Simulation summary

Compound & Symmetry & Method & Result \\
\hline
monoclinic Ba$_2$EuNpO$_6$ & P2$_1$/c & r²SCAN & net magnetic moment μ 0.80 μB per atom \\
Cs2IrO2F4 & C2/m & r2SCAN shifted to the HSE06 gap & theoretical energy difference ΔE (absorption onset minus band gap) 0.02 eV; direct absorption onset at α = 10 μm⁻¹ 2.75 eV; direct absorption coefficient at 589 nm 1.8 per μm; ideal solar cell efficiency for a 0.5 μm thick absorber with direct absorption only 8.1 % \\
tetragonal TaW$_2$Ru$_2$ & I4/mmm & MACE-MPA-0 (machine-learned potential) & lowest Γ-point phonon frequency excluding acoustic modes (imaginary reported as negative) 67.51 1/cm \\
tetragonal La$_2$Pd$_3$Al$_4$Si & P$\bar{4}$m2 & r²SCAN & E$_{form}$ -0.81 eV per atom \\